Simulation summary

When β-CuCNS in R3m (-0.8% uniaxial strain along [11-20]) is calculated with WC, the mean electron effective mass is 0.51 electron masses. We ran r2SCAN meta-GGA on Cu2(PO4)F in C2/c and found that its mean electron effective mass is 24.00 electron masses. We ran EV93 on RbLiTl2BrCl3 in Pm and found that its mean electron effective mass is 0.94 electron masses. When LiH3O2 in C2/m (-0.75% (001) biaxial strain) is calculated with r2SCAN-L, the mean electron effective mass is 0.57 electron masses. We ran LAK on Rb2Pb2AsBi in P3m1 and found that its mean electron effective mass is 0.38 electron masses. When La2Bi2Ti3O12 in Fmm2 is calculated with r2SCAN meta-GGA, the mean electron effective mass is 0.67 electron masses. We ran r2SCAN meta-GGA on Na2CaTeS4 in Imma and found that its mean electron effective mass is 0.34 electron masses. When Sr2TaNO3 in Immm is calculated with BEEF-vdW (remark: doubtful), the mean electron effective mass is 0.27 electron masses. When AsNO in I212121 (on the lattice of PNO) is calculated with r2SCAN meta-GGA, the mean electron effective mass is 0.41 electron masses. We ran r2SCAN meta-GGA on CaAl2Si2O7(OH)2·H2O in Pna21 and found that its mean electron effective mass is 0.47 electron masses. When Ce2US6 in Immm is calculated with r2SCAN meta-GGA, the mean electron effective mass is 15.00 electron masses. We ran r2SCAN+rVV10 on RbGeCl2F in P21/m and found that its mean electron effective mass is 3.10 electron masses. We ran r2SCAN meta-GGA on Zn3P2S8 in P-4n2 and found that its mean electron effective mass is 1.20 electron masses. We ran r2SCAN+D3(BJ) on ZrSn3S7Se in P3m1 and found that its mean electron effective mass is 0.57 electron masses. We ran r2SCAN meta-GGA on FrCuF4 in P4/mbm and found that its mean electron effective mass is 2.30 electron masses. We ran HSE06 hybrid DFT on NiO in R-3m (+0.75% uniaxial strain parallel to [1-100]) (remark: doubtful) and found that its mean electron effective mass is 0.98 electron masses. When MgCN2 in Pnma is calculated with r2SCAN meta-GGA, the mean electron effective mass is 0.92 electron masses. When MgLi2SnS4 in I-42m is calculated with r2SCAN meta-GGA, the mean electron effective mass is 0.37 electron masses. We ran r2SCAN meta-GGA on Rb4Mg3F10 in I4/mmm and found that its mean electron effective mass is 0.70 electron masses. When Ca2CrSbO6 in P21/m is calculated with r2SCAN+U, the mean electron effective mass is 1.10 electron masses. We ran r2SCAN+rVV10 on C16H12O3 in P21 and found that its mean electron effective mass is 2.80 electron masses. We ran DFT (PBEsol) on Ca2TiO3F2 in P4/nmm (at the lattice parameters of Sr2TiO3F2) and found that its mean electron effective mass is 0.85 electron masses. We ran r2SCAN meta-GGA on LiPuOTe in P4/nmm and found that its mean electron effective mass is 3.80 electron masses. When CdTl2Cl2 in I4/mmm is calculated with OFR2, the mean electron effective mass is 0.29 electron masses.